formula; symmetry; theory; theoretical E_g [eV]
orthorhombic Zr3FeN; No. 63; r²SCAN; 0.00